Calculated properties

Calculations on Hf<sub>5</sub>GaSb<sub>3</sub> (P6<sub>3</sub>/mcm) with r2SCAN yield a Re ε<sub>r</sub> at 633 nm wavelength of -1.6 and an imaginary permittivity ε″ at 633 nm of 22.

Calculations on La<sub>2</sub>PH<sub>2</sub>I (P-3m1) with r2SCAN yield a formation energy of -1.35 eV atom⁻¹.

Calculations on MnHg<sub>2</sub>In<sub>4</sub>Pb<sub>2</sub> (C2/m) with r2SCAN yield a ρ<sub>calc</sub> of 9.64 g/cc, an E<sub>coh</sub> of 2.11 eV atom⁻¹ and a D(E<sub>F</sub>) of 0.41 per eV per atom.

With r2SCAN+D3(BJ), we obtain for C10H5ClO3 (P-1) (at 2 GPa) a longest Cl bond length in the first coordination shell of 1.731 Å and a ΔV/V of -10.01 %.

With r2SCAN+U, we obtain for Rb<sub>4</sub>PuO<sub>5</sub> (I4) a zz component of the Rb electric-field-gradient tensor in its principal axis system of -7.24 ×10²¹ V/m², a quadrupole asymmetry parameter for rubidium of 0.68, an abs(C<sub>Q</sub>) for Rb of 23.4 MHz and a highest Rb NQR frequency of 12.6 MHz.

Calculations on V<sub>2</sub>SbO<sub>6</sub> (P4<sub>2</sub>nm) with r2SCAN+U yield a largest local spin moment inside an integration sphere of 1.46 Bohr magnetons, a mean spin-splitting energy over the uppermost 1 eV of the occupied bands of 0.025 eV, an average spin splitting in the lowest 1 eV of unoccupied states of 0.026 eV and an altermagnetic stabilisation energy, min E<sub>other</sub> − min E<sub>AM</sub> of 0.6 meV per magnetic atom.

With r2SCAN, we obtain for La2RuAgIn (P21/m) a formation energy of -0.40 eV atom⁻¹.

Calculations on ZnGaAlS<sub>4</sub> (I-4) (at 1 GPa) with PBEsol yield a CBM effective mass of 0.28 m₀.

With r2SCAN+rVV10, we obtain for C<sub>15</sub>H<sub>12</sub>CrN<sub>2</sub>O<sub>2</sub>S<sub>2</sub> (P-1) a N 2p electron count per atom (filled states) of 3.5, a centroid of the occupied N 2p PDOS (E<sub>VBM</sub> = 0) of -3.74 eV, a H 1s electron count per atom (filled states) of 0.7, a centroid of the occupied H 1s PDOS (E<sub>VBM</sub> = 0) of -6.19 eV, a Cr 3d electron count per atom (filled states) of 5.2 and a centroid of the occupied Cr 3d PDOS (E<sub>VBM</sub> = 0) of -1.42 eV.

With r2SCAN+rVV10, we obtain for the In<sub>4</sub>As<sub>3</sub>Te(102) surface (I-42m) (In-terminated, with In<sub>2</sub>As<sub>3</sub>Te beneath) a mean of the two principal surface stresses (tension positive) of 1.0 N/m.

With HSE06, we obtain for Ti<sub>6</sub>Ta<sub>2</sub>Mo (P-3) a calculated bandgap of 0.00 eV.

With r2SCAN+rVV10, we obtain for Pm-3m YB<sub>6</sub>(111) on a Fm-3m BaTe(100) substrate a shortest nearest-neighbor distance across the interface of 2.52 Å and an interface dipole Δ of 0.854 eV.